We ran r²SCAN+rVV10 on Cu2AgP2 (P21/c) and found that its unit cell volume is 600.8 Å³ and its number of formula units Z is 8.

When Pd₆Au₅Ag (P2/m, no. 10) is calculated with GGA-PBEsol, the unit cell volume (Z = 1) is 188.1 Å³ and the volume per atom is 15.67 Å³.

When HfSi₂N₄ (R3m, no. 160) is calculated with LDA, the unit cell volume (hexagonal axes) is 414.8 Å³ and the number of atoms in the cell is 42.

When C₁₃H₁₉ClO₄ (P2₁, no. 4) is calculated with r²SCAN+rVV10, the unit cell volume (74 atoms) is 640.8 Å³.

When cubic HfO₂ is calculated with r²SCAN, the unit cell volume (Z = 4) is 129.5 Å³.

We ran HSE on Ti₃RuCN₃ (P4mm, no. 99) and found that its unit cell volume is 76.75 Å³, its number of atoms in the cell is 8 and its volume per atom is 9.594 Å³.

We ran GGA-PBE on Li2Au3Zn2 (I213) and found that its unit cell volume is 484.1 Å³ and its number of formula units Z is 4.

We ran r²SCAN on Rb₃MnSc₂S₆ (C2/m, no. 12) and found that its unit cell volume is 572.2 Å³ and its number of atoms in the cell is 24.

We ran PET-MAD-S 1.6+D3(BJ) (machine-learned potential) on CdZnSi₂As₄ (I4̄, no. 82) and found that its unit cell volume is 357.4 Å³ and its number of formula units Z is 2.

When MnFe₅Se₆ (P3̄m1, no. 164) is calculated with LDA, the unit cell volume is 163.1 Å³ and the number of atoms in the cell is 12.

When BaTa₂O₆ (P3̄1m, no. 162) is calculated with PET-MAD-S 1.6+D3(BJ) (machine-learned potential), the unit cell volume is 138.7 Å³, the number of atoms in the cell is 9 and the volume per atom is 15.41 Å³.

We ran r²SCAN+rVV10 on Mg₂Sc₂Te₅ (C2/m, no. 12) and found that its unit cell volume (144 atoms) is 4271 Å³ and its volume per atom is 29.66 Å³.

When Rh₂Sb (Fm3̄m, no. 225) is calculated with r²SCAN, the unit cell volume (12 atoms) is 215.9 Å³.

We ran GGA-PBEsol on Ga₂AlPSb₂ (P3m1, no. 156) and found that its unit cell volume (6 atoms) is 155.2 Å³.

When ZnAlNO (Pmc2₁, no. 26) is calculated with GGA-PBEsol, the unit cell volume (8 atoms) is 88.46 Å³.

When TiNbO₄ (I4̄m2, no. 119) is calculated with GGA-PBEsol, the unit cell volume (Z = 2) is 145.7 Å³ and the volume per atom is 12.14 Å³.

We ran r²SCAN on CeZn2Ga2 (I4/mmm) and found that its unit cell volume is 190.1 Å³ and its number of formula units Z is 2.

We ran r²SCAN+rVV10 on In₂Te₂S (C2/m, no. 12) and found that its unit cell volume is 695.2 Å³, its number of formula units Z is 4 and its volume per atom is 34.76 Å³.

We ran r²SCAN on GeSn4S2Te3 (I4/mmm) and found that its unit cell volume (20 atoms) is 564.6 Å³.

We ran rev-vdW-DF2 on HRhS2 (Pmn21) and found that its unit cell volume is 127.3 Å³ and its number of atoms in the cell is 8.

When Ba₃La₁₃Bi₁₂ (R3, no. 146) is calculated with r²SCAN+rVV10, the unit cell volume (hexagonal axes) is 2980 Å³ and the number of atoms in the cell is 84.

We ran rev-vdW-DF2 on AuBrCl₂ (C2/m, no. 12) and found that its unit cell volume is 459.5 Å³, its number of atoms in the cell is 16 and its volume per atom is 28.72 Å³.

When PSe (P3̄m1, no. 164) is calculated with PBE+D3(BJ), the unit cell volume (Z = 6) is 231.2 Å³.

When NaAg₂Cl₅ (Cmcm, no. 63) is calculated with r²SCAN+rVV10, the unit cell volume is 803.8 Å³ and the number of formula units Z is 4.